Calculated properties

compound; symmetry; functional; result
Ag1 Mg2 Zr1; P4/mmm, tetragonal; r²SCAN; "avg. Bader vol. (Mg) 7.6 Å^3; avg. Bader vol. (Zr) 35.4 Å^3; avg. Bader vol. (Ag) 30.6 Å^3"
Au4 Ca1 Ga4; P4₂/nmc, tetragonal; r²SCAN; "avg. Bader vol. (Ca) 15.6 Å^3; avg. Bader vol. (Au) 25.0 Å^3; avg. Bader vol. (Ga) 15.3 Å^3"
Ga3 Hf1; I4/mmm, tetragonal; r²SCAN; "avg. Bader vol. (Hf) 14.8 Å^3; avg. Bader vol. (Ga) 17.3 Å^3"
PtSiS; Pbca; r²SCAN; "avg. Bader vol. (Pt) 22.3 Å^3; avg. Bader vol. (Si) 8.4 Å^3; avg. Bader vol. (S) 19.2 Å^3"
At1 Fr1 O8 S2; C2/m, monoclinic; r²SCAN; "avg. Bader vol. (Fr) 40.6 Å^3; avg. Bader vol. (S) 3.8 Å^3; avg. Bader vol. (At) 28.7 Å^3; avg. Bader vol. (O) 17.4 Å^3"
cubic Laves phase SmRu₂; -; r²SCAN; "avg. Bader vol. (Sm) 16.9 Å^3; avg. Bader vol. (Ru) 18.7 Å^3"
Ti4TaRh5; P4/mmm; r²SCAN; "avg. Bader vol. (Ti) 9.5 Å^3; avg. Bader vol. (Ta) 14.7 Å^3; avg. Bader vol. (Rh) 19.3 Å^3"
NaBa4Bi3O12; Im-3m; r²SCAN; "avg. Bader vol. (Na) 7.3 Å^3; avg. Bader vol. (Ba) 23.8 Å^3; avg. Bader vol. (Bi) 12.0 Å^3; avg. Bader vol. (O) 14.6 Å^3"
Ag3 S8 Sc3 Zr1; R-3m, rhombohedral; r²SCAN; "avg. Bader vol. (Ag) 18.6 Å^3; avg. Bader vol. (Sc) 10.1 Å^3; avg. Bader vol. (Zr) 12.3 Å^3; avg. Bader vol. (S) 26.2 Å^3"
Cl4 K1 Mo1 O1; P2₁/c, monoclinic; r²SCAN+U+rVV10; "avg. Bader vol. (K) 21.2 Å^3; avg. Bader vol. (Mo) 11.7 Å^3; avg. Bader vol. (O) 17.6 Å^3; avg. Bader vol. (Cl) 29.4 Å^3"
Sc8Cu2Zn; C2/m; r²SCAN; "avg. Bader vol. (Sc) 18.2 Å^3; avg. Bader vol. (Cu) 25.2 Å^3; avg. Bader vol. (Zn) 30.9 Å^3"
C₄H₉NOS₂; P-1, triclinic; r²SCAN+rVV10; "avg. Bader vol. (C) 8.3 Å^3; avg. Bader vol. (H) 5.7 Å^3; avg. Bader vol. (O) 16.0 Å^3; avg. Bader vol. (N) 9.5 Å^3; avg. Bader vol. (S) 25.7 Å^3"
C14H13BrN2O2S; P-1; r²SCAN+rVV10; "avg. Bader vol. (C) 10.7 Å^3; avg. Bader vol. (H) 6.3 Å^3; avg. Bader vol. (O) 17.5 Å^3; avg. Bader vol. (N) 13.3 Å^3; avg. Bader vol. (S) 5.7 Å^3; avg. Bader vol. (Br) 36.7 Å^3"
Ir2 Nb3 Rh3; Pmmm, orthorhombic; r²SCAN; "avg. Bader vol. (Nb) 12.6 Å^3; avg. Bader vol. (Rh) 15.6 Å^3; avg. Bader vol. (Ir) 18.6 Å^3"
Cl6 K1 Ni1 Ru1; P312, trigonal; r²SCAN+U+rVV10; "avg. Bader vol. (K) 21.8 Å^3; avg. Bader vol. (Ni) 10.1 Å^3; avg. Bader vol. (Ru) 13.4 Å^3; avg. Bader vol. (Cl) 28.8 Å^3"
Au1 Bi1 Rb2; Cmcm, orthorhombic; r²SCAN+rVV10; "avg. Bader vol. (Rb) 31.7 Å^3; avg. Bader vol. (Au) 38.0 Å^3; avg. Bader vol. (Bi) 51.3 Å^3"
Ag1 Bi2 La1; P4/nmm, tetragonal; r²SCAN+rVV10; "avg. Bader vol. (La) 23.8 Å^3; avg. Bader vol. (Ag) 21.5 Å^3; avg. Bader vol. (Bi) 33.5 Å^3"
Cu2 Ga1 Nd1 O7 Sr2; Ima2, orthorhombic; r²SCAN+U; "avg. Bader vol. (Sr) 16.4 Å^3; avg. Bader vol. (Nd) 15.3 Å^3; avg. Bader vol. (Cu) 9.9 Å^3; avg. Bader vol. (Ga) 9.6 Å^3; avg. Bader vol. (O) 13.7 Å^3"
La6ScZn5; Cmmm; r²SCAN; "avg. Bader vol. (La) 26.7 Å^3; avg. Bader vol. (Sc) 21.9 Å^3; avg. Bader vol. (Zn) 28.4 Å^3"
C₃₀H₁₈N₄; P-1, triclinic; r²SCAN+rVV10; "avg. Bader vol. (C) 9.8 Å^3; avg. Bader vol. (H) 6.5 Å^3; avg. Bader vol. (N) 23.1 Å^3"
ordered CsIn₀.₅Ga₀.₅S₂; Fddd, orthorhombic; r²SCAN+rVV10; "avg. Bader vol. (Cs) 39.9 Å^3; avg. Bader vol. (In) 18.3 Å^3; avg. Bader vol. (Ga) 12.4 Å^3; avg. Bader vol. (S) 36.0 Å^3"
Ca1 Rh1 Si2; Cmcm, orthorhombic; r²SCAN; "avg. Bader vol. (Ca) 13.2 Å^3; avg. Bader vol. (Rh) 22.6 Å^3; avg. Bader vol. (Si) 18.4 Å^3"
LaPt3As; I4mm; r²SCAN; "avg. Bader vol. (La) 19.9 Å^3; avg. Bader vol. (Pt) 20.3 Å^3; avg. Bader vol. (As) 15.4 Å^3"
Zr2Ti; Pnma; r²SCAN; "avg. Bader vol. (Zr) 21.6 Å^3; avg. Bader vol. (Ti) 21.2 Å^3"
Co1 Pd1 V6; Pm-3, cubic; r²SCAN; "avg. Bader vol. (V) 11.3 Å^3; avg. Bader vol. (Co) 16.5 Å^3; avg. Bader vol. (Pd) 19.6 Å^3"
Ag14 Mn2 Se9; P-3, trigonal; r²SCAN; "avg. Bader vol. (Ag) 21.1 Å^3; avg. Bader vol. (Mn) 14.3 Å^3; avg. Bader vol. (Se) 26.7 Å^3"
F7 K1 O4 Re2; P2/c, monoclinic; r²SCAN+rVV10; "avg. Bader vol. (K) 18.5 Å^3; avg. Bader vol. (Re) 8.9 Å^3; avg. Bader vol. (O) 15.2 Å^3; avg. Bader vol. (F) 13.5 Å^3"
Co1 Ge2 Tm2; C2/m, monoclinic; r²SCAN; "avg. Bader vol. (Tm) 15.9 Å^3; avg. Bader vol. (Co) 16.6 Å^3; avg. Bader vol. (Ge) 22.8 Å^3"
Rb3TaPoSe3; R3m; r²SCAN+rVV10; "avg. Bader vol. (Rb) 30.2 Å^3; avg. Bader vol. (Ta) 17.3 Å^3; avg. Bader vol. (Po) 55.1 Å^3; avg. Bader vol. (Se) 45.0 Å^3"
Cu1 Ni2 Sc4 Zn1; R-3m, rhombohedral; r²SCAN; "avg. Bader vol. (Sc) 11.3 Å^3; avg. Bader vol. (Ni) 22.4 Å^3; avg. Bader vol. (Cu) 21.1 Å^3; avg. Bader vol. (Zn) 21.3 Å^3"
CaY2Mg9; R-3m; r²SCAN; "avg. Bader vol. (Ca) 18.2 Å^3; avg. Bader vol. (Y) 23.9 Å^3; avg. Bader vol. (Mg) 25.8 Å^3"
Cu2AgAu2Zn2; C2/m; r²SCAN; "avg. Bader vol. (Cu) 12.2 Å^3; avg. Bader vol. (Ag) 15.8 Å^3; avg. Bader vol. (Au) 19.5 Å^3; avg. Bader vol. (Zn) 12.1 Å^3"